## SrAg2Au4 (I4/mmm)
r²SCAN results
density: 12.74 g cm⁻³
decomposition energy (negative if stable): 4 meV/atom
cohesive energy: 3.42 eV per atom
density of states at the Fermi energy: 0.33 per eV per atom

## IrSiSe (P21/c)
r²SCAN results
E(VB) − E(VB−1): 0.00 eV

## monolayer h-BN on TiN(100)
r2SCAN+rVV10 with HSE06 band edges results
n-type barrier height: 1.308 eV
p-type barrier height: 4.313 eV

## SnPd₁₄Rh (Amm2)
r²SCAN results
plasma frequency ω_p: 3.62 eV
Fermi velocity v_F (rms): 2.52 ×10⁵ m/s
electrical resistivity times electron MFP: 11.8 ×10⁻¹⁶ Ω m²
minimum plasma frequency: 2.88 eV
maximum Drude plasma frequency: 3.95 eV
resistivity–mean free path product along the best axis: 9.80 ×10⁻¹⁶ Ω m²

## ordered ZnGeAs₁.₅P₀.₅ (C2), 300 K
r²SCAN results
a-axis κ_ph within one 100 nm crystallite: 7.0 W/(m·K)
κ_L along b in a single 100 nm grain: 7.7 W/(m·K)
lattice thermal conductivity along the c axis within a single 100 nm grain: 7.5 W/(m·K)

## Co4PdPt3 (Cm)
r²SCAN results
average DOS within approximately ±0.2 eV of the Fermi level: 0.699 states/eV per atom
spin polarization near the Fermi level: -65.78 %
maximum atom-resolved spin moment: 2.138 μ_B

## ML bismuth oxyiodide/iron(110) interface
r2SCAN+rVV10 with HSE06 band edges results
remark: this method failed a lab check: a barrier's change between two contacts, against spectra
p-type barrier height: 2.643 eV

## Ni₂CsSiAsO₇ (R-3)
r2SCAN+U+rVV10 results
density: 4.85 g cm⁻³

## Ca₄NBiTe (Cmcm)
GGA-PBEsol results
incompressibility: 48 GPa

## Mg2Pd3Cu (P-3m1)
r²SCAN results
magnitude of C_Q(Cu): 1.52 MHz
highest ν_NQR(Cu): 0.762 MHz

## HfCl2 (P63/mmc)
HSE06+D3 results
theoretical direct band gap: 2.30 eV
density: 6.92 g cm⁻³
decomposition energy (negative if stable): 3 meV/atom

## AlPd₈Ta₂ (Immm)
r²SCAN results
ratio of absorption cross-section to particle volume for a small sphere suspended in water at wavelengths of 400 to 700 nm: 8.8 μm²/μm³
ratio of absorption cross-section to particle volume for a small sphere suspended in water at wavelengths of 700 to 1350 nm: 3.8 μm²/μm³